Calculated properties

DFT (r2SCAN) gives Mg5Pt4Ga (space group P4/mmm, tetragonal) an average Bader volume of Mg of 5.2 Å³, an average Bader volume of Pt of 26.9 Å³ and an average Bader volume of Ga of 25.9 Å³.

r2SCAN+rVV10 predicts that C6H20Cl4N4 (space group C2/m, monoclinic) has an average Bader volume of C of 8.3 Å³, an average Bader volume of H of 3.7 Å³, an average Bader volume of N of 13.2 Å³ and an average Bader volume of Cl of 32.6 Å³.

DFT (r2SCAN) predicts that Mo4AlGeC2 (space group P-6m2, hexagonal) has an average Bader volume of Mo of 14.5 Å³, an average Bader volume of Al of 13.2 Å³, an average Bader volume of Ge of 16.8 Å³ and an average Bader volume of C of 9.2 Å³.

DFT (r2SCAN) gives Sr3Pd2Ga2 (space group Pbcm, orthorhombic) an average Bader volume of Sr of 21.1 Å³, an average Bader volume of Pd of 28.7 Å³ and an average Bader volume of Ga of 29.5 Å³.